DFT results

At the hybrid DFT (HSE06) level, monoclinic MgAu₂O₄ (C2/c) shows a calculated minimum direct band gap of 2.83 eV. According to DFT (r2SCAN), Cd2Ta2O7 (Fd-3m) has a theoretical density of 8.27 g/cc and a cohesive energy per atom of 5.95 eV/atom. At the DFT (r2SCAN) level, cubic RbClO₄ (F4̄3m) shows a calculated bandgap energy of 6.14 eV. According to PBE+D3(BJ), rhombohedral CdCl₂ (R3̄m) (3 GPa) has a lowest Γ-point phonon frequency excluding acoustic modes (imaginary reported as negative) of 143.4 1/cm, an isotropic average of the lattice thermal conductivity tensor at 300 K of 3.301 W/(m K), a lattice contribution to the thermal conductivity normal to the c axis at 300 K of 3.837 W/(m K), a lattice thermal conductivity parallel to c (300 K) of 2.230 W/(m K) and a κl,avg (300 K, no isotope scattering) of 3.332 W/(m K).